At the DFT-r2SCAN level, Ca2Pd3Pt3Al4 in Cmmm shows a volume of the unit cell (Z = 2) of 423.9 Å³ and a volume per atom of 17.66 Å³.